{"formula": "Au₉Cd₃Sn₂Pb", "sg": "R3", "xc": "MACE-MPA-0 (machine-learned potential)", "remark": "doubtful: the cell and its end members may not have kept one structure", "mixing enthalpy with respect to P3m1 Au₃CdPb and P3m1 Au₃CdSn [meV per atom]": -1.413}